Computed values

| Compound | Space group | Functional | Calculated separation of the self-trapped hole level from the CBM (any SOC correction included in the gap) [eV] |
|---|---|---|---|
| SrGeO3 | Pm-3m | derived from HSE06, and from the study of self-trapping (r2SCAN, with the carrier's self-interaction removed), with any spin-orbit correction | 1.12 |
| BeHgF4 | P21/c, #14 | derived from HSE06, and from the study of self-trapping (r2SCAN, with the carrier's self-interaction removed), with any spin-orbit correction | 0.81 |